First-principles data

β-carborundum, Li incorporated on the Si sublattice by DD-RSH-CAM → no-phonon line energy for hole trapping by the defect in charge state -1 1.48 eV, dFC (hole capture, initial charge state -1) 0.37 eV, average phonon energy for hole capture in charge state -1 74 meV, lower limit of the Huang-Rhys parameter for hole capture at q = -1 4.9, classical activation energy for non-radiative capture of a hole by the defect with charge -1 0.84 eV, luminescence band maximum for radiative capture of a hole by the defect with charge -1 1.11 eV
paracelsian-type SrGa₂Si₂O₈, N incorporated on the O sublattice, site multiplicity 4, Wyckoff letter e, coordinates 0.27 0.64 0.01 by r2SCAN with HSE06 band edges → no-phonon line energy for hole trapping by the defect in charge state -1 3.09 eV, dFC (hole capture, initial charge state -1) 1.48 eV, average phonon energy for hole capture in charge state -1 62 meV, classical activation energy for non-radiative capture of a hole by the defect with charge -1 0.44 eV, luminescence band maximum for radiative capture of a hole by the defect with charge -1 1.62 eV, luminescence band width at 300 K for capture of a hole by the defect with charge -1 0.78 eV
cadmium(II) telluride (CdTe), Ru incorporated on the Cd sublattice by HSE06 → E_ZPL (electron capture, initial charge +1) 0.99 eV, lattice relaxation energy for electron capture by the +1 charge state 0.29 eV, avg. phonon energy (e⁻ capture at q = +1) 15 meV, lower limit of the Huang-Rhys parameter for electron capture at q = +1 19.0, classical energy barrier to non-radiative electron capture by the defect in charge state +1 0.44 eV, photoluminescence peak energy for radiative recombination of a conduction-band electron with the defect in charge state +1 0.71 eV
antimonselite (antimony(III) selenide), Si incorporated on the Sb sublattice, 4c lattice site at (0.36, 0.25, 0.96) in reduced coordinates by r2SCAN+rVV10 with HSE06 band edges → no-phonon line energy for hole trapping by the defect in charge state -1 0.80 eV, dFC (hole capture, initial charge state -1) 0.45 eV, average phonon energy for hole capture in charge state -1 21 meV, lower limit of the Huang-Rhys parameter for hole capture at q = -1 21.5, classical activation energy for non-radiative capture of a hole by the defect with charge -1 0.07 eV
SVAP (Sr₅V₃O₁₂F) (P6₃/m), antisite O on the F sublattice by r2SCAN with HSE06 band edges → E_ZPL (electron capture, initial charge 0) 2.87 eV, lattice relaxation energy for electron capture by the 0 charge state 1.27 eV, avg. phonon energy (e⁻ capture at q = 0) 35 meV, lower limit of the Huang-Rhys parameter for electron capture at q = 0 36.7, photoluminescence peak energy for radiative recombination of a conduction-band electron with the defect in charge state 0 1.59 eV
MgSi2B12 (Pnma), Si vacancy, site 4c at 0.08 0.25 0.87 by r2SCAN with HSE06 band edges → E_ZPL (electron capture, initial charge 0) 1.42 eV, lattice relaxation energy for electron capture by the 0 charge state 0.23 eV, avg. phonon energy (e⁻ capture at q = 0) 61 meV, lower limit of the Huang-Rhys parameter for electron capture at q = 0 3.7, classical energy barrier to non-radiative electron capture by the defect in charge state 0 1.59 eV, photoluminescence peak energy for radiative recombination of a conduction-band electron with the defect in charge state 0 1.20 eV
SrCa₃Ge₂ (Pmc2₁), B incorporated on the Ge sublattice, Wyckoff site 2a, x = 0, y = 0.36, z = 0.76 by r2SCAN with HSE06 band edges → no-phonon line energy for hole trapping by the defect in charge state -1 0.49 eV, dFC (hole capture, initial charge state -1) 0.17 eV, average phonon energy for hole capture in charge state -1 21 meV, lower limit of the Huang-Rhys parameter for hole capture at q = -1 8.0, classical activation energy for non-radiative capture of a hole by the defect with charge -1 0.15 eV, luminescence band maximum for radiative capture of a hole by the defect with charge -1 0.32 eV
C7H10Al3FNO12P3 (P-1), H vacancy, site 2i at 0.07 0.42 0.41 by r2SCAN+rVV10 with HSE06 band edges → no-phonon line energy for hole trapping by the defect in charge state -1 4.28 eV, dFC (hole capture, initial charge state -1) 0.91 eV, average phonon energy for hole capture in charge state -1 104 meV, lower limit of the Huang-Rhys parameter for hole capture at q = -1 8.8, classical activation energy for non-radiative capture of a hole by the defect with charge -1 3.10 eV, luminescence band maximum for radiative capture of a hole by the defect with charge -1 3.37 eV
ferroelectric lithium metatantalate, Mo incorporated on the Li sublattice by HSE06 (remark: further charges may be stable) → E_ZPL (electron capture, initial charge +4) 2.71 eV, lattice relaxation energy for electron capture by the +4 charge state 1.15 eV, avg. phonon energy (e⁻ capture at q = +4) 79 meV, lower limit of the Huang-Rhys parameter for electron capture at q = +4 14.6, classical energy barrier to non-radiative electron capture by the defect in charge state +4 0.52 eV, photoluminescence peak energy for radiative recombination of a conduction-band electron with the defect in charge state +4 1.55 eV
CuAu-ordered copper aluminum sulfide, N incorporated on the S sublattice by r2SCAN with HSE06 band edges (remark: further charges may be stable) → E_ZPL (electron capture, initial charge 0) 1.93 eV, lattice relaxation energy for electron capture by the 0 charge state 0.18 eV, avg. phonon energy (e⁻ capture at q = 0) 56 meV, lower limit of the Huang-Rhys parameter for electron capture at q = 0 3.2, classical energy barrier to non-radiative electron capture by the defect in charge state 0 4.29 eV, photoluminescence peak energy for radiative recombination of a conduction-band electron with the defect in charge state 0 1.75 eV
anorthite (CAS2) (P1̄), Mg incorporated on the Al sublattice, Wyckoff position 2i (0.02, 0.78, 0.56) by r2SCAN with HSE06 band edges (remark: further charges may be stable) → E_ZPL (electron capture, initial charge 0) 4.61 eV, lattice relaxation energy for electron capture by the 0 charge state 1.71 eV, avg. phonon energy (e⁻ capture at q = 0) 72 meV, lower limit of the Huang-Rhys parameter for electron capture at q = 0 23.9, classical energy barrier to non-radiative electron capture by the defect in charge state 0 1.23 eV, photoluminescence peak energy for radiative recombination of a conduction-band electron with the defect in charge state 0 2.90 eV
Sr₇Hf(BO₃)₆ (R3̄), O interstitial by r2SCAN with HSE06 band edges (remark: further charges may be stable) → E_ZPL (electron capture, initial charge -1) 3.44 eV, lattice relaxation energy for electron capture by the -1 charge state 2.01 eV, photoluminescence peak energy for radiative recombination of a conduction-band electron with the defect in charge state -1 1.43 eV, full width at half maximum of the emission band at 300 K for electron capture at charge -1 0.94 eV
CaSn2F6 (P-1), Ho on Ca's site by r2SCAN+rVV10 with HSE06 band edges → no-phonon line energy for hole trapping by the defect in charge state 0 3.18 eV, dFC (hole capture, initial charge state 0) 1.24 eV, average phonon energy for hole capture in charge state 0 34 meV, lower limit of the Huang-Rhys parameter for hole capture at q = 0 36.9, classical activation energy for non-radiative capture of a hole by the defect with charge 0 0.75 eV, luminescence band maximum for radiative capture of a hole by the defect with charge 0 1.93 eV
α-arsenic(III) telluride (C2/m), As interstitial by r2SCAN+rVV10 with HSE06 band edges (remark: further charges may be stable; From another starting structure this defect rearranged the whole cell, so a lower form exists, its energies are upper limits, and its levels may be wrong) → E_ZPL (electron capture, initial charge +2) 0.39 eV
AsS₂ (P2₁), N incorporated on the S sublattice, Wyckoff site 2a, x = 0.32, y = 0.51, z = 0.98 by r2SCAN+rVV10 with HSE06 band edges → E_ZPL (electron capture, initial charge 0) 1.19 eV, lattice relaxation energy for electron capture by the 0 charge state 0.41 eV, avg. phonon energy (e⁻ capture at q = 0) 36 meV, lower limit of the Huang-Rhys parameter for electron capture at q = 0 11.4, classical energy barrier to non-radiative electron capture by the defect in charge state 0 0.38 eV, photoluminescence peak energy for radiative recombination of a conduction-band electron with the defect in charge state 0 0.79 eV
CaMg₃SiN₄ (I4₁/a), antisite Ca on the Mg sublattice, 16f lattice site located at 0.01, 0.38, 0.32 by r2SCAN with HSE06 band edges → E_ZPL (electron capture, initial charge +1) 3.25 eV, lattice relaxation energy for electron capture by the +1 charge state 0.71 eV, avg. phonon energy (e⁻ capture at q = +1) 69 meV, lower limit of the Huang-Rhys parameter for electron capture at q = +1 10.3, classical energy barrier to non-radiative electron capture by the defect in charge state +1 2.26 eV, photoluminescence peak energy for radiative recombination of a conduction-band electron with the defect in charge state +1 2.54 eV
BaZn3Sn4O12 (Im-3), Cr on Sn's site by r2SCAN with HSE06 band edges → E_ZPL (electron capture, initial charge +1) 1.54 eV, lattice relaxation energy for electron capture by the +1 charge state 0.68 eV, avg. phonon energy (e⁻ capture at q = +1) 71 meV, lower limit of the Huang-Rhys parameter for electron capture at q = +1 9.5, classical energy barrier to non-radiative electron capture by the defect in charge state +1 0.28 eV, photoluminescence peak energy for radiative recombination of a conduction-band electron with the defect in charge state +1 0.86 eV
Sr₄AlNbO₈ (P2₁/c), vacancy on the Nb sublattice by r2SCAN with HSE06 band edges (remark: further charges may be stable) → E_ZPL (electron capture, initial charge -4) 2.35 eV, lattice relaxation energy for electron capture by the -4 charge state 1.00 eV, avg. phonon energy (e⁻ capture at q = -4) 47 meV, lower limit of the Huang-Rhys parameter for electron capture at q = -4 21.4, classical energy barrier to non-radiative electron capture by the defect in charge state -4 0.46 eV, photoluminescence peak energy for radiative recombination of a conduction-band electron with the defect in charge state -4 1.35 eV
ScInO₃ (R3̄), vacancy on the O sublattice by r2SCAN with HSE06 band edges (remark: further charges may be stable) → no-phonon line energy for hole trapping by the defect in charge state +1 2.72 eV, dFC (hole capture, initial charge state +1) 1.06 eV, average phonon energy for hole capture in charge state +1 44 meV, lower limit of the Huang-Rhys parameter for hole capture at q = +1 24.0, classical activation energy for non-radiative capture of a hole by the defect with charge +1 0.65 eV, luminescence band maximum for radiative capture of a hole by the defect with charge +1 1.66 eV
K₂AgSb₃O₉ (Pn3̄), W incorporated on the Sb sublattice by r2SCAN with HSE06 band edges (remark: further charges may be stable) → no-phonon line energy for hole trapping by the defect in charge state 0 2.28 eV, dFC (hole capture, initial charge state 0) 0.75 eV, average phonon energy for hole capture in charge state 0 82 meV, lower limit of the Huang-Rhys parameter for hole capture at q = 0 9.1, classical activation energy for non-radiative capture of a hole by the defect with charge 0 0.78 eV, luminescence band maximum for radiative capture of a hole by the defect with charge 0 1.53 eV
calcium magnesium diphosphate (CaMgP₂O₇) (P1̄), O interstitial by r2SCAN with HSE06 band edges → E_ZPL (electron capture, initial charge -1) 4.17 eV, lattice relaxation energy for electron capture by the -1 charge state 2.31 eV, avg. phonon energy (e⁻ capture at q = -1) 81 meV, lower limit of the Huang-Rhys parameter for electron capture at q = -1 28.6, classical energy barrier to non-radiative electron capture by the defect in charge state -1 0.38 eV, photoluminescence peak energy for radiative recombination of a conduction-band electron with the defect in charge state -1 1.87 eV
Ba4MgSi2N6 (Fddd), C on N's site, site 16f at 0.12 0.51 0.12 by r2SCAN with HSE06 band edges → E_ZPL (electron capture, initial charge 0) 1.35 eV, lattice relaxation energy for electron capture by the 0 charge state 0.52 eV, avg. phonon energy (e⁻ capture at q = 0) 60 meV, lower limit of the Huang-Rhys parameter for electron capture at q = 0 8.7, classical energy barrier to non-radiative electron capture by the defect in charge state 0 0.33 eV, photoluminescence peak energy for radiative recombination of a conduction-band electron with the defect in charge state 0 0.83 eV
indium orthovanadate (InVO₄) (Cmcm), In interstitial by r2SCAN with HSE06 band edges → no-phonon line energy for hole trapping by the defect in charge state +2 2.47 eV, dFC (hole capture, initial charge state +2) 0.95 eV, average phonon energy for hole capture in charge state +2 69 meV, lower limit of the Huang-Rhys parameter for hole capture at q = +2 13.8, classical activation energy for non-radiative capture of a hole by the defect with charge +2 0.60 eV, luminescence band maximum for radiative capture of a hole by the defect with charge +2 1.51 eV
Hf₃ZrO₈ (P1), Hf interstitial by r2SCAN with HSE06 band edges (remark: further charges may be stable) → no-phonon line energy for hole trapping by the defect in charge state +3 4.02 eV, dFC (hole capture, initial charge state +3) 1.15 eV, average phonon energy for hole capture in charge state +3 65 meV, lower limit of the Huang-Rhys parameter for hole capture at q = +3 17.7, classical activation energy for non-radiative capture of a hole by the defect with charge +3 1.80 eV, luminescence band maximum for radiative capture of a hole by the defect with charge +3 2.88 eV
CuScS₂ (P3m1), Zr incorporated on the Sc sublattice by r2SCAN with HSE06 band edges → no-phonon line energy for hole trapping by the defect in charge state 0 1.56 eV, dFC (hole capture, initial charge state 0) 0.19 eV, average phonon energy for hole capture in charge state 0 34 meV, lower limit of the Huang-Rhys parameter for hole capture at q = 0 5.7, classical activation energy for non-radiative capture of a hole by the defect with charge 0 2.39 eV, luminescence band maximum for radiative capture of a hole by the defect with charge 0 1.36 eV
sodium zinc orthophosphate (NaZnPO₄) (P2₁/c), antisite Zn on the Na sublattice by r2SCAN with HSE06 band edges → no-phonon line energy for hole trapping by the defect in charge state 0 4.77 eV, average phonon energy for hole capture in charge state 0 56 meV, luminescence band maximum for radiative capture of a hole by the defect with charge 0 3.35 eV
Mg₃ZnO₄ (Cmmm), vacancy on the Zn sublattice by r2SCAN with HSE06 band edges → E_ZPL (electron capture, initial charge -1) 3.92 eV, lattice relaxation energy for electron capture by the -1 charge state 1.23 eV, avg. phonon energy (e⁻ capture at q = -1) 63 meV, lower limit of the Huang-Rhys parameter for electron capture at q = -1 19.5, classical energy barrier to non-radiative electron capture by the defect in charge state -1 1.48 eV, photoluminescence peak energy for radiative recombination of a conduction-band electron with the defect in charge state -1 2.70 eV
X2-yttrium monosilicate (C2/c), Al incorporated on the Si sublattice by r2SCAN with HSE06 band edges → E_ZPL (electron capture, initial charge 0) 5.07 eV, lattice relaxation energy for electron capture by the 0 charge state 1.24 eV, avg. phonon energy (e⁻ capture at q = 0) 60 meV, lower limit of the Huang-Rhys parameter for electron capture at q = 0 20.8, classical energy barrier to non-radiative electron capture by the defect in charge state 0 2.97 eV, photoluminescence peak energy for radiative recombination of a conduction-band electron with the defect in charge state 0 3.83 eV
Si₂(CN₂)N₂ (Aea2), B incorporated on the Si sublattice by HSE06 (remark: further charges may be stable) → E_ZPL (electron capture, initial charge 0) 4.72 eV
In₂MoO₆ (P4₂/mnm), vanadium incorporated on the In sublattice by r2SCAN with HSE06 band edges (remark: further charges may be stable; Its formation energy is below zero at every Fermi level, so either the crystal takes up this defect in bulk, or a competing phase that would limit it isn't listed) → no-phonon line energy for hole trapping by the defect in charge state +1 2.11 eV, dFC (hole capture, initial charge state +1) 0.76 eV, average phonon energy for hole capture in charge state +1 62 meV, lower limit of the Huang-Rhys parameter for hole capture at q = +1 12.3, classical activation energy for non-radiative capture of a hole by the defect with charge +1 0.59 eV, luminescence band maximum for radiative capture of a hole by the defect with charge +1 1.35 eV
laurionite-type barium hydroxide iodide, K incorporated on the Ba sublattice by r2SCAN+rVV10 with HSE06 band edges (remark: further charges may be stable) → E_ZPL (electron capture, initial charge 0) 4.11 eV, lattice relaxation energy for electron capture by the 0 charge state 1.66 eV, avg. phonon energy (e⁻ capture at q = 0) 29 meV, lower limit of the Huang-Rhys parameter for electron capture at q = 0 57.4, classical energy barrier to non-radiative electron capture by the defect in charge state 0 0.90 eV, photoluminescence peak energy for radiative recombination of a conduction-band electron with the defect in charge state 0 2.44 eV
Bi3In5S12 (C2/m), Sn on Bi's site, site 4i at 0.45 0 0.29 by r2SCAN with HSE06 band edges → E_ZPL (electron capture, initial charge 0) 1.36 eV, lattice relaxation energy for electron capture by the 0 charge state 0.52 eV, avg. phonon energy (e⁻ capture at q = 0) 24 meV, lower limit of the Huang-Rhys parameter for electron capture at q = 0 21.4, classical energy barrier to non-radiative electron capture by the defect in charge state 0 0.34 eV, photoluminescence peak energy for radiative recombination of a conduction-band electron with the defect in charge state 0 0.84 eV